Calculated properties

formula; symmetry; method; result
tetragonal B₂CO; I4̄2d, tetragonal; vdW-DF2; "volume of the unit cell (16 atoms) 107.8 Å³; volume per atom 6.739 Å³"
BaPuO3; Pm-3m; r2SCAN+U; "unit cell volume 86.15 Å³; number of formula units Z 1"
monoclinic FeGa₂Al; P2₁/c, monoclinic; r²SCAN; cell volume (Z = 4) 246.7 Å³
NaCuO; I4/mmm; PW91; unit cell volume (24 atoms) 376.6 Å³
rhombohedral PdBrCl; R3̄, rhombohedral; r2SCAN+rVV10; cell volume (hexagonal axes, 54 atoms) 1341 Å³
tetragonal ZrNi₂Cu; I4/mmm, tetragonal; MS0; "conventional cell volume 104.9 Å³; number of formula units Z 2; volume per atom 13.11 Å³"
KPd2Se3; P-3m1; r2SCAN+rVV10; "unit cell volume (Z = 2) 301.0 Å³; volume per atom 25.08 Å³"
Ag2RuBr6; R-3; BEEF-vdW; "unit-cell volume (hexagonal axes, Z = 3) 809.8 Å³; volume per atom 29.99 Å³"
hexagonal Sr₃Cu₈Sn₄; P6₃mc, hexagonal; r²SCAN; "cell volume V 588.3 Å³; number of atoms in the cell 30; volume per atom 19.61 Å³"
tetragonal KBaRe₂O₆; P4/mmm, tetragonal; r²SCAN; "unit cell volume 125.1 Å³; number of formula units Z 1; volume per atom 12.51 Å³"
BaOsF6; R-3; GGA-PBEsol; "unit cell volume (hexagonal axes) 344.4 Å³; number of atoms in the cell 24"
orthorhombic Zr₆Ag₃Al₂In; Cmmm, orthorhombic; r2SCAN+rVV10; "volume of the conventional unit cell 471.5 Å³; number of atoms in the cell 24"